Au3Cu7 [C2/m] was studied in vdW-DF3-opt2 (remark: doubtful: it includes the strain energy of another functional's geometry), where its E_f equals -0.03 eV per atom. Within DFT-r2SCAN, RbKCl2F2 [I4mm] is found to have a r2SCAN Eg w/o SOC of 3.26 eV. Within r2SCAN+rVV10, Ba3Sb2P [P-62m] is found to have an electron density-of-states effective mass of 0.58 m0, an effective density of states in the conduction band at 300 K of 1.1e+19 cm⁻³, an energy separation between the two lowest conduction bands of 0.23 eV, an effective mass of a hole (m*h) of 0.77 m0, a m*_DOS,h of 1.2 m0 and a valence band effective density of states Nv at 300 K of 3.4e+19 cm⁻³. CaLa2Bi3 [Immm] was studied in r2SCAN+rVV10, where its G-modulus equals 15.1 GPa, its Young's modulus equals 40.7 GPa, its Poisson ratio equals 0.35, its density ρ equals 7.32 g/cm3, its modulus of hydrostatic compression equals 45.7 GPa and its universal anisotropic index equals 5.9. 12R-Cs2NaAlF6(10-11) (0.5 F (out of 3 F) termination above F, from the bulk band edges) was studied in DFT-r2SCAN, where its surface ionisation energy equals 7.70 eV. The (120) surface of bridgmanite (MgSiO3) [Pnma] (ending in O over O and MgO) was studied in DFT-r2SCAN, where its O surface-atom displacement along the outward normal, referenced to the slab center equals 0.34 Å. Within r2SCAN0, Y2Ge2O7 [P43212] is found to have a theoretical smallest direct gap of 7.16 eV, a density ρ of 5.09 g/cm3 and an energy relative to competing phases of -41 meV atom⁻¹. Within DFT-r2SCAN, Cu5Au7 [C2/m] is found to have a bare intraband plasma frequency ħω_p of 7.42 eV, an unscreened plasma energy (minimum over polarisation directions) of 7.09 eV, a localized surface plasmon resonance quality factor −ε1/ε2 at 633 nm of 1.2, a solar-weighted absorptance of an optically thick sample of 22 %, a T_lum (film thickness 10 nm) of 40 % and a width of the hyperbolic region of 0.00 eV. Within DFT-r2SCAN, strontium-intercalated graphite (SrC6) is found to have an absorption cross section per unit volume of a small sphere in water from 400 to 700 nm of 62 μm²/μm³ and an absorption cross section per unit volume of a small sphere in water from 700 to 1350 nm of 10 μm²/μm³. CaMgBi [Pnma] was studied in r2SCAN+rVV10, where its density ρ equals 5.31 g/cm3, its energy relative to competing phases equals 135 meV atom⁻¹, its cohesive energy per atom equals 2.81 eV per atom and its N(EF) equals 0.41 per eV per atom. Within DFT-HSE06, BaGe7P12(10-11) [R-3] (half a plane of Ba termination above Ge, from the bulk band edges) is found to have a CBM depth below vacuum of 3.10 eV. C8H7N3O4 [P-1] was studied in r2SCAN+rVV10, where its effective mass of holes in a direction inclined at 23° to [10−1] equals 4.0 m0 and its effective mass of holes in a direction inclined at 17° to [1−11] equals 24 m0. Within DFT-r2SCAN, BaBi2Ga2O7 [C2] is found to have a 4s-projected electron count per Ga site in the occupied bands of 0.5, a VBM-referenced center of mass of the occupied Ga 4s partial DOS of -5.14 eV, a 4p-projected electron count per Ga site in the occupied bands of 0.8, a VBM-referenced center of mass of the occupied Ga 4p partial DOS of -3.01 eV, a 2p-projected electron count per O site in the occupied bands of 5.0 and a VBM-referenced center of mass of the occupied O 2p partial DOS of -1.87 eV. Within DFT-r2SCAN, Al on Si's site next to a vacancy of O in Si2N2O [Cmc21] is found to have a metastable (0/1+) donor level above the valence band of 1.38 eV and a metastable (1-/0) acceptor level above the valence band of 1.50 eV. W4ReMo3Sn4 [Amm2] was studied in r2SCAN+SOC, where its theoretical band-gap energy equals 0.00 eV. O vacancy in Ba4Nb2O9 [P63/m] (site 12i at 0.11 0.36 0.61, in the growth that favours it most) was studied in r2SCAN with HSE06 band edges (remark: further charges may be stable), where its energy of formation for net charge +2 with the electron chemical potential at the VBM equals -6.29 eV, its energy of formation for net charge +1 with the electron chemical potential at the VBM equals -2.68 eV, its energy of formation for net charge 0 with the electron chemical potential at the VBM equals 0.91 eV, its energy of formation for net charge -1 with the electron chemical potential at the VBM equals 5.33 eV and its energy of formation for net charge -2 with the electron chemical potential at the VBM equals 10.66 eV. K3Mn2Br8 [R-3m] was studied in r2SCAN+U+rVV10, where its net magnetization equals 0.69 Bohr magnetons per atom. Within DFT-r2SCAN, Y4Pd3Ga16 [P4/mmm] is found to have a G-modulus of 46.3 GPa, a Young's modulus of 119 GPa, a Poisson ratio of 0.28, a density ρ of 7.09 g/cm3, a modulus of hydrostatic compression of 90.7 GPa and a universal anisotropic index of 0.15. Sc2CoCuSn2 [P3m1] was studied in r2SCAN + SOC, where its orbital magnetic moment of cobalt with spins along the a axis equals 0.082 Bohr magnetons. Within r2SCAN+rVV10, C14H18N2O5 [P-1] is found to have a 2p-projected electron count per N site in the occupied bands of 3.6 and a VBM-referenced center of mass of the occupied N 2p partial DOS of -5.87 eV. cotunnite-type PbBr2 was studied in r2SCAN+rVV10, where its Pugh ratio (K/G) equals 2.74, its longitudinal speed of sound equals 2.44 km/s, its shear-wave speed cs equals 1.21 km/s, its average acoustic velocity equals 1.36 km/s, its θD equals 130 K and its glass limit of κ_lat equals 0.28 W m-1 K-1. Within DFT-r2SCAN, a Zr substitutional on Y in rock-salt YN [Fm-3m] (1 in every 27 substituted) is found to have a unit-cell edge length a of 4.880 Å, an avg. dopant–NN distance (6 neighbors) of 2.324 Å and a volume change per atom of -0.954 %. CuAl2-type AgIn2 (-1.5% (110) biaxial strain) was studied in PET-OMAD-S (machine-learned potential), where its lowest zone-center optical phonon frequency (negative if imaginary) equals 43.01 cm⁻¹. Interstitial Sc in pseudobrookite-type Al2TiO5 was studied in the study of a defect in HSE06 (with r2SCAN's lattice and size correction), where its HSE06 ionization energy of the deepest defect level, measured from the nearer band edge equals 1.37 eV. YVO2(SeO3)2 [Aem2] was studied in DFT-r2SCAN, where its energy spacing of the two uppermost valence bands equals 0.48 eV. Within r2SCAN+rVV10 with HSE06 band edges, BaSb2O6 (11-20) (P-31m) on top of MgB9N (0001) (R-3m) is found to have a ΔEv (film relative to the substrate) of -3.68 eV and a ΔEc (film relative to the substrate) of -1.17 eV. InCdGaF6 [P312] (+2.4% (0001) biaxial strain) was studied in PET-MAD-S 1.6 (machine-learned potential), where its volume per atom equals 17.3 Å³ per atom. ordered Mg0.5Zn0.5O [P3m1] (T/K = 600) was studied in DFT-r2SCAN, where its frequency at 50% cumulative lattice thermal conductivity for 100 nm grains equals 134 cm⁻¹ and its frequency at 90% cumulative lattice thermal conductivity for 100 nm grains equals 405 cm⁻¹. Within DFT-r2SCAN, Ca2Pt7Si12 [P-3] is found to have a 5d-projected electron count per Pt site in the occupied bands of 8.9, a barycentre of the filled part of the Pt 5d band referenced to the Fermi energy of -4.89 eV, a 3p-projected electron count per Si site in the occupied bands of 2.8 and a barycentre of the filled part of the Si 3p band referenced to the Fermi energy of -4.58 eV. Within DFT-r2SCAN, ScMgNi2 [Fm-3m] is found to have a real relative permittivity (n² − k²) at 633 nm of -3.8 and an imaginary part of the dielectric constant at a wavelength of 633 nm of 8.3. Within r2SCAN shifted to the HSE06 gap, BaTiGe2O7 [C2] is found to have a refractive index in the long-wavelength limit of 1.93, a high-frequency dielectric constant ε∞ of 3.73, a 589 nm refractive index of 1.98, a long-wavelength birefringence of 0.045, a refractive-index anisotropy at 589 nm of 0.049 and a Vd of 30. CaBi [P63/mmc] was studied in DFT-r2SCAN, where its net magnetization equals 0.00 Bohr magnetons per atom.